First-principles data

MoSn2O6 (P42/mnm), (001) surface, 14.6 Å film by r²SCAN -> work function 4.3 eV